Computed values

tetragonal Pt12In3Ge (#123) | r2SCAN | interband ε2 (0.5 eV): 20 | interband ε2 (0.75 eV): 29 | interband ε2 (1 eV): 35 | interband ε2 (1.25 eV): 28 | interband ε2 (1.5 eV): 37 | interband ε2 (2 eV): 45
monoclinic AgAu2Sn6 (#12) | r2SCAN | interband ε2 (0.5 eV): 83 | interband ε2 (0.75 eV): 68 | interband ε2 (1 eV): 70 | interband ε2 (1.25 eV): 50 | interband ε2 (1.5 eV): 45 | interband ε2 (2 eV): 34
tetragonal Hf2MnIr (#123) | r2SCAN | interband ε2 (0.5 eV): 17 | interband ε2 (0.75 eV): 14 | interband ε2 (1 eV): 16 | interband ε2 (1.25 eV): 17 | interband ε2 (1.5 eV): 16 | interband ε2 (2 eV): 25
tetragonal YNiRuGe2 (#119) | r2SCAN | interband ε2 (3 eV): 11 | interband ε2 (5 eV): 8.4
Pd4Zn8In (Pmm2) | r2SCAN | interband ε2 (0.5 eV): 119 | interband ε2 (0.75 eV): 69 | interband ε2 (1 eV): 34 | interband ε2 (1.25 eV): 25 | interband ε2 (1.5 eV): 20 | interband ε2 (2 eV): 12
rhombohedral HgTl2S (#160) | r2SCAN+rVV10 | interband ε2 (0.5 eV): 1.9 | interband ε2 (0.75 eV): 0.79 | interband ε2 (1 eV): 0.06 | interband ε2 (1.25 eV): 0.18 | interband ε2 (1.5 eV): 4.1 | interband ε2 (2 eV): 15
Sr2Mg3 (Fdd2) | r2SCAN | interband ε2 (3 eV): 3.5 | interband ε2 (5 eV): 1.9
monoclinic Ba2Ir2Si2B (#12) | r2SCAN | interband ε2 (3 eV): 10 | interband ε2 (5 eV): 6.9
orthorhombic SrRhC2 (#38) | r2SCAN | interband ε2 (0.5 eV): 0.02 | interband ε2 (0.75 eV): 0.07 | interband ε2 (1 eV): 0.33 | interband ε2 (1.25 eV): 4.2 | interband ε2 (1.5 eV): 8.0 | interband ε2 (2 eV): 14
VW (Cmmm) | r2SCAN | interband ε2 (0.5 eV): 36 | interband ε2 (0.75 eV): 26 | interband ε2 (1 eV): 25 | interband ε2 (1.25 eV): 27 | interband ε2 (1.5 eV): 29 | interband ε2 (2 eV): 24
cubic Sc2Rh (#227) | r2SCAN | interband ε2 (3 eV): 14 | interband ε2 (5 eV): 8.1
monoclinic Y2Cu2P3 (#12) | r2SCAN | interband ε2 (3 eV): 12 | interband ε2 (5 eV): 9.3
FeCoNi2 (Cmmm) | r2SCAN | interband ε2 (0.5 eV): 24 | interband ε2 (0.75 eV): 29 | interband ε2 (1 eV): 31 | interband ε2 (1.25 eV): 29 | interband ε2 (1.5 eV): 28 | interband ε2 (2 eV): 25
hexagonal Y4ZnN2S (#187) | r2SCAN | interband ε2 (0.5 eV): 19 | interband ε2 (0.75 eV): 23 | interband ε2 (1 eV): 36 | interband ε2 (1.25 eV): 19 | interband ε2 (1.5 eV): 7.8 | interband ε2 (2 eV): 5.9
tetragonal Ta2VMn (#123) | r2SCAN | interband ε2 (0.5 eV): 84 | interband ε2 (0.75 eV): 48 | interband ε2 (1 eV): 37 | interband ε2 (1.25 eV): 32 | interband ε2 (1.5 eV): 24 | interband ε2 (2 eV): 24
monoclinic BaGaAl (#8) | r2SCAN | interband ε2 (0.5 eV): 24 | interband ε2 (0.75 eV): 24 | interband ε2 (1 eV): 18 | interband ε2 (1.25 eV): 18 | interband ε2 (1.5 eV): 19 | interband ε2 (2 eV): 15
SrSc2S3 (P-3m1) | r2SCAN | interband ε2 (3 eV): 0.68 | interband ε2 (5 eV): 6.3
orthorhombic Pr4C2Cl5 (#71) | r2SCAN | interband ε2 (3 eV): 11 | interband ε2 (5 eV): 1.2
hexagonal Zr3Mn3Ge2Si (#189) | r2SCAN | interband ε2 (3 eV): 13 | interband ε2 (5 eV): 10
Y6CuSe3S2 (C2/m) | r2SCAN | interband ε2 (0.5 eV): 34 | interband ε2 (0.75 eV): 34 | interband ε2 (1 eV): 29 | interband ε2 (1.25 eV): 21 | interband ε2 (1.5 eV): 13 | interband ε2 (2 eV): 7.0
YSc3Cu4 (P4/mmm) | r2SCAN | interband ε2 (0.5 eV): 78 | interband ε2 (0.75 eV): 51 | interband ε2 (1 eV): 17 | interband ε2 (1.25 eV): 8.5 | interband ε2 (1.5 eV): 6.6 | interband ε2 (2 eV): 8.1
tetragonal CrPt6Ga (#123) | r2SCAN | interband ε2 (3 eV): 17 | interband ε2 (5 eV): 6.8
Ti4C2ON (P2/m) | r2SCAN | interband ε2 (0.5 eV): 25 | interband ε2 (0.75 eV): 21 | interband ε2 (1 eV): 13 | interband ε2 (1.25 eV): 14 | interband ε2 (1.5 eV): 12 | interband ε2 (2 eV): 6.5
hexagonal Dy5Ge3C (#193) | r2SCAN | interband ε2 (0.5 eV): 25 | interband ε2 (0.75 eV): 16 | interband ε2 (1 eV): 25 | interband ε2 (1.25 eV): 26 | interband ε2 (1.5 eV): 16 | interband ε2 (2 eV): 13
Ba2MgAg3As4 (P-4m2) | r2SCAN | interband ε2 (0.5 eV): 13 | interband ε2 (0.75 eV): 6.7 | interband ε2 (1 eV): 4.4 | interband ε2 (1.25 eV): 3.8 | interband ε2 (1.5 eV): 3.5 | interband ε2 (2 eV): 6.5
orthorhombic La2GeN (#63) | r2SCAN | interband ε2 (3 eV): 10 | interband ε2 (5 eV): 8.6
PdGaSb (P42/mmc) | r2SCAN | interband ε2 (3 eV): 9.3 | interband ε2 (5 eV): 8.0
Ti5Ru6Zn (Immm) | r2SCAN | interband ε2 (3 eV): 29 | interband ε2 (5 eV): 12
cubic calcium copper ruthenate (#204) | r2SCAN | interband ε2 (3 eV): 5.3 | interband ε2 (5 eV): 5.9
tetragonal Zr4CN (#109) | r2SCAN | interband ε2 (0.5 eV): 35 | interband ε2 (0.75 eV): 26 | interband ε2 (1 eV): 20 | interband ε2 (1.25 eV): 17 | interband ε2 (1.5 eV): 17 | interband ε2 (2 eV): 13
monoclinic Sr2PtZnN (#11) | r2SCAN | interband ε2 (3 eV): 9.5 | interband ε2 (5 eV): 3.4
hexagonal Sc3RhPtGa3Ge (#174) | r2SCAN | interband ε2 (3 eV): 15 | interband ε2 (5 eV): 7.9